Task: estimate the r2SCAN result for Ag1 F6 In1 [R-3, rhombohedral].
Answer: total magnetic moment 0.00 μB/formula unit